DFT results

[MACE-MPA-0 (machine-learned potential)] MoNb5 (space group Cmmm), -1.2% uniaxial strain along [010]: lowest q = 0 optical phonon frequency ν_opt (minus sign if imaginary) = 120.8 cm-1
[r²SCAN+D3(BJ)] GaS (space group R-3m), Li substituting for S, 1 in 14: lattice parameter a = 3.552 Å, relative variation of the volume per atom = -2.034 %
[r²SCAN+rVV10 shifted to the HSE06 gap] BaGeLi2STe3 (space group Cm): static refractive index n(0) = 2.51, ε∞ = 6.32, index of refraction n for 589 nm light = 2.79, static electronic birefringence = 0.135, optical anisotropy Δn (589 nm) = 0.243, photon energy at which the direct absorption coefficient reaches 1 μm⁻¹ = 2.24 eV
[r²SCAN+rVV10 with HSE06 band edges] CdGaSbS (space group R3m), O on Sb's site, in the growth that favours it most: defect formation energy at mid-gap = 2.25 eV
[r²SCAN+rVV10] rutile-type RuO2 (101) on a rhombohedral MgB9N (10-11) substrate (remark: this method failed a lab check: work of separation): work of separation W_sep = 3.37 J m⁻²
[r²SCAN+rVV10] melt-quenched amorphous (SiO2)0.55(MgO)0.392(Al2O3)0.058 (remark: a learned potential made the glass): isochoric specific heat capacity from harmonic phonons at 500 K = 1.01 J/g·K, isochoric specific heat capacity from harmonic phonons at 600 K = 1.07 J/g·K
[DFT (r2SCAN)] FeIrNpU (space group F-43m): U 6d orbital occupancy per atom = 3.1, occupied U 6d band center relative to the Fermi level = -3.10 eV, U 5f orbital occupancy per atom = 3.0, occupied U 5f band center relative to the Fermi level = -1.44 eV, Np 6d orbital occupancy per atom = 2.9, occupied Np 6d band center relative to the Fermi level = -2.82 eV
[DFT (r2SCAN)] Mn4GaSb (space group P-6m2): formation enthalpy = -0.09 eV per atom